We ran r²SCAN on NaMnVSe3 (P21/m) and found that its calculated band gap Eg is 0.3 eV.
We ran WC on BaMgCu (P4/nmm) (on the lattice of BaMgAu) (remark: doubtful: it relaxed to a cell whose proportions differ from the given one's by over 8%) and found that its lowest zone-centre optic mode frequency (negative when imaginary) is 60.35 cm^-1.
We ran r²SCAN on K2Se5 (C2/m) (at 2 GPa) and found that its electron effective mass m* is 0.34 m₀.
When O1-NiO2 (P-3m1) is calculated with MACE-MPA-0+D3(BJ) (machine-learned potential) (remark: doubtful: it relaxed to a cell whose proportions differ from the given one's by over 8%), the lowest zone-centre optic mode frequency (negative when imaginary) is 436.3 cm^-1.
When Ba2Ir2AgRhB4 (C222) is calculated with PBEsol, the lowest zone-centre optic mode frequency (negative when imaginary) is 75.55 cm^-1.
When Pt2Te3S (C2/m) is calculated with r²SCAN+rVV10, the K0 is 29 GPa.
When P-3m1 La2O2S(01-11) on Pnma YCuS2(100) is calculated with r²SCAN+rVV10 with HSE06 band edges, the band offset VBM(La2O2S) − VBM(YCuS2) is -1.25 eV and the band offset CBM(La2O2S) − CBM(YCuS2) is 0.178 eV.
We ran r²SCAN+D3(BJ) on MgGeO3 (P21/m) (+2.4% biaxial strain in the (001) plane) and found that its strain-induced change in total energy is 11.15 meV per atom and its direction-averaged in-plane stress σip (positive for tension) is 6.180 GPa.
We ran r²SCAN on La2AlGe (P21/m) and found that its La 5d projected DOS at the Fermi level (states/eV per La atom) is 0.54, its La 4f projected DOS at the Fermi level (states/eV per La atom) is 0.045, its Al 3p projected DOS at the Fermi level (states/eV per Al atom) is 0.12, its Ge 4s projected DOS at the Fermi level (states/eV per Ge atom) is 0.005 and its Ge 4p projected DOS at the Fermi level (states/eV per Ge atom) is 0.092.
We ran HSE06 on NaLiRhO3 (C2/m) and found that its calculated band gap Eg is 1.1 eV.
We ran r²SCAN with HSE06 band edges on a Va(B) center in KZn2(BO3)Cl2 (R32) (in the growth that favours it most) and found that its defect formation energy at the valence band maximum (q = +3) is 3.21 eV, its defect formation energy at the valence band maximum (q = +2) is 2.38 eV, its defect formation energy at the valence band maximum (q = +1) is 3.08 eV, its defect formation energy at the valence band maximum (q = 0) is 5.16 eV, its defect formation energy at the valence band maximum (q = -1) is 7.48 eV and its defect formation energy at the valence band maximum (q = -2) is 10.41 eV.
We ran r²SCAN+rVV10 on Ba3TaAs3O (Pnma) (at 600 K) and found that its median free path of the heat carriers is 11 nm, its median speed of heat-carrying phonons is 1.7 km/s and its median lifetime of heat-carrying phonons is 5.9 ps.
We ran r²SCAN+rVV10 on a-Bi-Ta-W-O (cation ratio Bi:Ta:W = 65:22:13) (remark: a learned potential made the glass) and found that its constant-volume specific heat (harmonic approximation, 500 K) is 0.287 J/(g K) and its constant-volume specific heat (harmonic approximation, 600 K) is 0.295 J/(g K).
We ran r²SCAN+rVV10 on C10H14Cd2Cl4CuN4O8 (P-1) and found that its magnetic moment on the copper atom is 0.69 μ_B.
We ran r²SCAN on Sc2ZrN3 (Immm) and found that its ħω_p is 5.6 eV, its vF,rms is 0.86 ×10⁶ m/s, its N(EF) for both spins is 0.19 per eV per atom, its λe-ph is 0.35, its transport electron-phonon coupling constant is 0.42 and its phonon energy ħω where cumulative λtr(ω) reaches λtr/2 is 56 meV.
We ran PBEsol on Ca2LaYGa4Si4 (C2/m) (on the lattice of Ca2LaYAl4Si4) and found that its N(E) within ~0.4 eV of EF is 0.413 states/eV per atom.
When FrZnNiF6 (Imma) is calculated with r²SCAN+U, the electron effective mass m* is 7.00 m₀.
We ran HSE06 on Rb3MnH5(110) surface (I4/mcm) (terminated by half a layer of Rb2H2, with Rb beneath, from the bulk band edges) and found that its E_vac − E_VBM is 4.3 eV.
When KI(100)/ZnSiO3(110) is calculated with r²SCAN+rVV10, the interface separation energy is 0.511 J/m2, the shortest distance across the interface is 2.55 Å and the interface dipole barrier is -1.60 eV.
We ran r²SCAN on Ca3PdAg2 (P4/mmm) and found that its K0 is 46 GPa.
When Pd4GaGe (Pnma) is calculated with r²SCAN, the magnetic moment is 0.0 μ_B/atom.
We ran r²SCAN+rVV10 on Ba5Hg2Sb4O2 (C2/m) and found that its enthalpy of formation is -1.5 eV per atom.
We ran r²SCAN on Hf2ZrNi4Bi2Sb2 (I-42m) (at 300 K) and found that its lattice thermal conductivity is 7.4 W m-1 K-1, its isotope-pure lattice thermal conductivity (LTC) is 7.5 W m-1 K-1, its lattice thermal conductivity including grain-boundary scattering (100 nm grains) is 3.9 W m-1 K-1, its lattice contribution to the thermal diffusivity is 3.9 mm²/s, its constant-volume heat capacity is 1.91 MJ/(m³ K) and its mode-heat-capacity-weighted average anharmonic linewidth as a percentage of frequency is 0.72.
We ran HSE06 on the (110) surface of In7AlP8 (F-43m) (ending in In3AlP4 over P, from the bulk band edges) and found that its surface EA is 4.0 eV.